Simulation summary

| crystal | space group | theory | strongest infrared line [cm-1] | strongest infrared line's intensity [km/mol] | total infrared intensity [km/mol] | highest polar longitudinal frequency [cm-1] |
|---|---|---|---|---|---|---|
| Hf₂Pt₂GaSb | I-42d | DFT (r2SCAN) | 170 | 342 | 780 | 202 |
| mawbyite (PbFe₂(AsO₄)₂(OH)₂) | - | r2SCAN+U and HSE06 | 3438 | 4055 | 15485 | 3477 |